With r2SCAN+rVV10, we obtain for V2PdAg (space group C2/m) a unit cell volume of 114.4 Å³ and a number of atoms in the cell of 8.